Computed values

Compound & Symmetry & Theory & Remark & Total spin moment per formula unit [μB] \\
\hline
GdPS & No. 62 & DFT (r2SCAN) & - & 0.00 \\
Mo$_{2}$VWO$_{8}$ & No. 47 & DFT (PBE) & another spin order may be lower & 0.71 \\
Cu$_{3}$PbO$_{4}$ & No. 7 & DFT (PBEsol) & another spin order may be lower & 1.07 \\
CuLi$_{6}$B$_{4}$O$_{10}$ & No. 1 & r2SCAN+U & - & 1.00 \\
Al$_{3}$Co$_{4}$Ge & No. 229 & DFT (r2SCAN) & - & 0.00 \\
ZnIrTa & No. 63 & DFT (PBEsol) & - & 0.00 \\
HfZrVS6 & P312 & sX-LDA & another spin order may be lower & 1.96 \\
Ba$_{3}$PO$_{4}$N & No. 14 & DFT (r2SCAN) & - & 0.00 \\